First-principles data

HSE predicts that Hf3Rh5 [Pbam] has a conventional cell volume of 257.1 Å³, a number of formula units Z of 2 and a volume per atom of 16.07 Å³.
r²SCAN+rVV10 gives HgZnSeS [R3m] a conventional cell volume (hexagonal axes) of 286.9 Å³, a number of formula units Z of 3 and a volume per atom of 23.91 Å³.
r²SCAN gives KMnOSe [P4/nmm] (remark: not the ground state) a conventional cell volume (8 atoms) of 175.5 Å³.
GFN1-xTB (tight binding) gives Co3IrSi4 [R3] a conventional cell volume (hexagonal axes) of 296.7 Å³ and a number of formula units Z of 3.
MACE-MPA-0+D3(BJ) (machine-learned potential) predicts that GaAl3O6 [R-3] has a conventional cell volume (hexagonal axes) of 532.8 Å³ and a number of formula units Z of 6.
HSE gives Ba3Cu2ScInO5Te2 [Cmmm] a conventional cell volume (56 atoms) of 1059 Å³ and a volume per atom of 18.91 Å³.
r²SCAN gives CaRuSb [P4/nmm] a conventional cell volume of 137.6 Å³ and a number of formula units Z of 2.
PET-OMAD-S (machine-learned potential) gives VPt4 [I4/m] a conventional cell volume (10 atoms) of 144.8 Å³.
PBE+U predicts that Rb3GdCl6 [Fm-3m] has a conventional cell volume (Z = 4) of 1550 Å³.
r²SCAN+rVV10 gives rock-salt CaO [Fm-3m] a conventional cell volume of 109.2 Å³ and a number of atoms in the cell of 8.
GGA-PBEsol predicts that Cu2HgPbS4 [I-42m] has a conventional cell volume (16 atoms) of 346.2 Å³.
GGA-PBEsol gives CuSn2Te3 [Immm] a conventional cell volume (Z = 2) of 317.8 Å³.
GGA-PBE predicts that RuCoSi4 [P4/mmm] has a conventional cell volume of 83.44 Å³ and a number of atoms in the cell of 6.
MACE-MPA-0 (machine-learned potential) gives CoPtAl5 [Cm] a conventional cell volume of 202.8 Å³ and a number of formula units Z of 2.
LDA gives HgGaSSe [P-6m2] (remark: doubtful: it relaxed to a cell whose proportions differ from the given one's by over 8%) a conventional cell volume (8 atoms) of 196.9 Å³ and a volume per atom of 24.61 Å³.
GGA-PBEsol gives In2AlAs3 [P3m1] a conventional cell volume of 158.0 Å³ and a number of formula units Z of 1.